DFT results

- Rb₂CeBr₈ [No. 12]: r2SCAN+rVV10 me* (DOS) 31 m0, effective conduction band density of states (300 K) 4.3e+21 cm⁻³, energy separation between the two lowest conduction bands 0.14 eV, hole effective mass 2.0 m0, in-plane hole effective mass 8.8 m0, valence band DOS mass 3.5 m0
- Lu₂ZnO₄ [No. 12]: r2SCAN me* (DOS) 0.51 m0, effective conduction band density of states (300 K) 9.1e+18 cm⁻³, energy separation between the two lowest conduction bands 1.88 eV, hole effective mass 2.2 m0, valence band DOS mass 2.3 m0, 300 K effective density of valence-band states NV 8.7e+19 cm⁻³
- K₃FeCl₅ [No. 97]: r2SCAN+U+rVV10 me* (DOS) 25 m0, effective conduction band density of states (300 K) 3.1e+21 cm⁻³, energy distance to the next-lowest conduction band with the same spin orientation 0.27 eV, valence band DOS mass 20 m0, 300 K effective density of valence-band states NV 2.3e+21 cm⁻³, spacing between the uppermost valence band and the next one of like spin 0.67 eV
- Ca₆Co₃FeO₁₂ [No. 5]: r2SCAN+U me* (DOS) 21 m0, effective conduction band density of states (300 K) 2.4e+21 cm⁻³, energy distance to the next-lowest conduction band with the same spin orientation 0.43 eV, hole effective mass 4.1 m0, valence band DOS mass 6.5 m0, 300 K effective density of valence-band states NV 4.2e+20 cm⁻³
- Ba₂Cu₂Te₄O₁₁Br₂ [No. 2]: r2SCAN me* (DOS) 8.4 m0, effective conduction band density of states (300 K) 6.1e+20 cm⁻³, energy distance to the next-lowest conduction band with the same spin orientation 0.00 eV, exchange splitting between the conduction band minima of the two spin channels 0.01 eV, hole effective mass 1.6 m0, valence band DOS mass 2.6 m0
- C₁₂H₁₅ClN₂O₅ [No. 2]: r2SCAN+rVV10 me* (DOS) 11 m0, effective conduction band density of states (300 K) 8.9e+20 cm⁻³, energy separation between the two lowest conduction bands 0.04 eV, hole effective mass 7.1 m0, valence band DOS mass 7.2 m0, 300 K effective density of valence-band states NV 4.9e+20 cm⁻³
- Ga2Te2S [Cc]: r2SCAN+rVV10 me* (DOS) 0.51 m0, effective conduction band density of states (300 K) 9.2e+18 cm⁻³, energy separation between the two lowest conduction bands 0.01 eV, hole effective mass 1.1 m0, valence band DOS mass 2.8 m0, 300 K effective density of valence-band states NV 1.2e+20 cm⁻³
- K2MnF4 [I4/mmm]: r2SCAN+U me* (DOS) 0.55 m0, effective conduction band density of states (300 K) 1e+19 cm⁻³, energy distance to the next-lowest conduction band with the same spin orientation 1.63 eV, hole effective mass 35 m0, valence band DOS mass 20 m0, 300 K effective density of valence-band states NV 2.2e+21 cm⁻³
- KPrP4O12 [C2/c]: r2SCAN me* (DOS) 0.53 m0, effective conduction band density of states (300 K) 9.6e+18 cm⁻³, energy separation between the two lowest conduction bands 0.21 eV, hole effective mass 6.5 m0, valence band DOS mass 8.5 m0, 300 K effective density of valence-band states NV 6.2e+20 cm⁻³
- Ce(SH)₂Br [No. 11]: r2SCAN me* (DOS) 43 m0, effective conduction band density of states (300 K) 7e+21 cm⁻³, energy distance to the next-lowest conduction band with the same spin orientation 0.00 eV, valence band DOS mass 37 m0, 300 K effective density of valence-band states NV 5.6e+21 cm⁻³, spacing between the uppermost valence band and the next one of like spin 0.00 eV
- KCdBO₃ [No. 194]: r2SCAN me* (DOS) 0.47 m0, effective conduction band density of states (300 K) 8.1e+18 cm⁻³, energy separation between the two lowest conduction bands 1.60 eV, hole effective mass 1.7 m0, valence band DOS mass 2.4 m0, 300 K effective density of valence-band states NV 9.1e+19 cm⁻³
- Fe₂O(CO₃)₂ [No. 15]: r2SCAN+U+rVV10 me* (DOS) 21 m0, effective conduction band density of states (300 K) 2.5e+21 cm⁻³, energy distance to the next-lowest conduction band with the same spin orientation 0.00 eV, hole effective mass 6.7 m0, valence band DOS mass 13 m0, 300 K effective density of valence-band states NV 1.2e+21 cm⁻³
- C26H32N4O8Zn [P-1]: r2SCAN+rVV10 me* (DOS) 5.5 m0, effective conduction band density of states (300 K) 3.3e+20 cm⁻³, energy separation between the two lowest conduction bands 0.12 eV, hole effective mass 21 m0, valence band DOS mass 12 m0, 300 K effective density of valence-band states NV 1.1e+21 cm⁻³
- Li2Co3F8 [C2/m]: r2SCAN+U me* (DOS) 25 m0, effective conduction band density of states (300 K) 3.2e+21 cm⁻³, energy distance to the next-lowest conduction band with the same spin orientation 0.10 eV, exchange splitting between the conduction band minima of the two spin channels 0.63 eV, hole effective mass 14 m0, valence band DOS mass 11 m0
- La₂Pt₂O₇ [No. 227]: r2SCAN me* (DOS) 1.9 m0, effective conduction band density of states (300 K) 6.5e+19 cm⁻³, energy separation between the two lowest conduction bands 0.00 eV, hole effective mass 2.1 m0, valence band DOS mass 6.8 m0, 300 K effective density of valence-band states NV 4.5e+20 cm⁻³
- CsEuI₂Cl [No. 127]: r2SCAN+rVV10 me* (DOS) 0.70 m0, effective conduction band density of states (300 K) 1.5e+19 cm⁻³, energy distance to the next-lowest conduction band with the same spin orientation 0.17 eV, hole effective mass 15 m0, valence band DOS mass 14 m0, 300 K effective density of valence-band states NV 1.3e+21 cm⁻³
- Zr₃Ni₃Sb₄ [No. 220]: r2SCAN me* (DOS) 0.77 m0, effective conduction band density of states (300 K) 1.7e+19 cm⁻³, energy separation between the two lowest conduction bands 0.00 eV, hole effective mass 1.5 m0, valence band DOS mass 8.9 m0, 300 K effective density of valence-band states NV 6.7e+20 cm⁻³
- NH₄FeMo₂O₈ [No. 62]: r2SCAN+U me* (DOS) 17 m0, effective conduction band density of states (300 K) 1.8e+21 cm⁻³, energy distance to the next-lowest conduction band with the same spin orientation 0.00 eV, hole effective mass 3.8 m0, valence band DOS mass 7.1 m0, 300 K effective density of valence-band states NV 4.7e+20 cm⁻³
- Ba₂MnAlS₅ [No. 36]: r2SCAN+rVV10 me* (DOS) 3.4 m0, effective conduction band density of states (300 K) 1.6e+20 cm⁻³, energy distance to the next-lowest conduction band with the same spin orientation 1.22 eV, hole effective mass 2.1 m0, valence band DOS mass 4.4 m0, 300 K effective density of valence-band states NV 2.3e+20 cm⁻³
- CaFe₂AmO₆ [No. 4]: r2SCAN+U me* (DOS) 28 m0, effective conduction band density of states (300 K) 3.7e+21 cm⁻³, energy distance to the next-lowest conduction band with the same spin orientation 0.01 eV, hole effective mass 11 m0, valence band DOS mass 15 m0, 300 K effective density of valence-band states NV 1.5e+21 cm⁻³
- (NH₄)₂Fe(C₂O₄)Cl₃·2H₂O [No. 11]: r2SCAN+U+rVV10 me* (DOS) 30 m0, effective conduction band density of states (300 K) 4e+21 cm⁻³, energy distance to the next-lowest conduction band with the same spin orientation 0.00 eV, hole effective mass 5.3 m0, valence band DOS mass 5.8 m0, 300 K effective density of valence-band states NV 3.5e+20 cm⁻³
- C₄H₁₂BrN [No. 129]: r2SCAN+rVV10 me* (DOS) 0.94 m0, effective conduction band density of states (300 K) 2.3e+19 cm⁻³, energy separation between the two lowest conduction bands 0.75 eV, hole effective mass 8.5 m0, valence band DOS mass 18 m0, 300 K effective density of valence-band states NV 1.9e+21 cm⁻³
- PbCrNbO₆ [No. 163]: r2SCAN+U me* (DOS) 2.5 m0, effective conduction band density of states (300 K) 1e+20 cm⁻³, energy distance to the next-lowest conduction band with the same spin orientation 0.07 eV, hole effective mass 10 m0, valence band DOS mass 15 m0, 300 K effective density of valence-band states NV 1.4e+21 cm⁻³
- C₁₉H₁₆N₂ [No. 2]: r2SCAN+rVV10 me* (DOS) 3.7 m0, effective conduction band density of states (300 K) 1.8e+20 cm⁻³, energy separation between the two lowest conduction bands 0.01 eV, hole effective mass 9.1 m0, valence band DOS mass 6.5 m0, 300 K effective density of valence-band states NV 4.2e+20 cm⁻³
- GaCl₃ [No. 12]: r2SCAN+rVV10 me* (DOS) 0.63 m0, effective conduction band density of states (300 K) 1.2e+19 cm⁻³, energy separation between the two lowest conduction bands 0.20 eV, hole effective mass 4.1 m0, valence band DOS mass 7.4 m0, 300 K effective density of valence-band states NV 5e+20 cm⁻³
- RbAgH₂Cl₄ [No. 23]: r2SCAN+rVV10 me* (DOS) 0.47 m0, effective conduction band density of states (300 K) 8.2e+18 cm⁻³, energy separation between the two lowest conduction bands 2.58 eV, hole effective mass 5.7 m0, valence band DOS mass 5.3 m0, 300 K effective density of valence-band states NV 3e+20 cm⁻³
- KLaCr2O8 [P21/c]: r2SCAN me* (DOS) 12 m0, effective conduction band density of states (300 K) 1e+21 cm⁻³, energy separation between the two lowest conduction bands 0.00 eV, hole effective mass 12 m0, valence band DOS mass 14 m0, 300 K effective density of valence-band states NV 1.3e+21 cm⁻³
- TiP₂S₈ [No. 118]: r2SCAN+rVV10 me* (DOS) 3.9 m0, effective conduction band density of states (300 K) 2e+20 cm⁻³, energy separation between the two lowest conduction bands 0.00 eV, hole effective mass 2.6 m0, valence band DOS mass 7.4 m0, 300 K effective density of valence-band states NV 5.1e+20 cm⁻³
- Zn2Ta2O7 [C2/c]: r2SCAN me* (DOS) 2.2 m0, effective conduction band density of states (300 K) 8.2e+19 cm⁻³, energy separation between the two lowest conduction bands 0.23 eV, hole effective mass 3.3 m0, valence band DOS mass 4.6 m0, 300 K effective density of valence-band states NV 2.5e+20 cm⁻³
- AgSe₃I [No. 53]: r2SCAN+rVV10 me* (DOS) 2.9 m0, effective conduction band density of states (300 K) 1.2e+20 cm⁻³, energy separation between the two lowest conduction bands 0.00 eV, hole effective mass 1.6 m0, valence band DOS mass 2.5 m0, 300 K effective density of valence-band states NV 1e+20 cm⁻³
- MnH₂P₄O₁₂ [No. 14]: r2SCAN+U me* (DOS) 0.53 m0, effective conduction band density of states (300 K) 9.6e+18 cm⁻³, energy distance to the next-lowest conduction band with the same spin orientation 0.83 eV, valence band DOS mass 16 m0, 300 K effective density of valence-band states NV 1.6e+21 cm⁻³, spacing between the uppermost valence band and the next one of like spin 0.41 eV
- spinel FeSc₂S₄: r2SCAN me* (DOS) 1.1 m0, effective conduction band density of states (300 K) 2.9e+19 cm⁻³, energy distance to the next-lowest conduction band with the same spin orientation 0.20 eV, hole effective mass 1.9 m0, valence band DOS mass 1.8 m0, 300 K effective density of valence-band states NV 6.3e+19 cm⁻³